According to DFT-r2SCAN, Li2SrSnS4 (I-42m, no. 121) has an average self-force constant of Li of 39 N/m, an average self-force constant of Sr of 56 N/m, an average self-force constant of Sn of 254 N/m and an average self-force constant of S of 111 N/m.
At the DFT-r2SCAN level, SrRh4Si3 (P4/mmm) shows an average self-force constant of Sr of 98 N/m, an average self-force constant of Rh of 221 N/m and an average self-force constant of Si of 183 N/m.